Simulation summary

[PET-MAD-S 1.6 (machine-learned potential)] AgY3As2Te2 (P-4m2): cell volume V (Z = 1) = 251.7 Å³